Computed values

Task: estimate the r²SCAN result for orthorhombic Hf4PdRh in Cmmm, orthorhombic.
Answer: unscreened plasma energy of free electrons 4.44 eV, least unscreened plasma energy over polarisations 4.25 eV, lowest plasmon 15.82 eV, plasmonic quality −ε1/ε2 at 633 nm 0.03, sunlight absorbed by an opaque piece 41 % and daylight through a 10 nm film 21 %

Task: estimate the r²SCAN result for rhombohedral GeInSbTe4 in R3m, rhombohedral (remark: doubtful: it includes the strain energy of another functional's geometry).
Answer: formation energy -0.2 eV per atom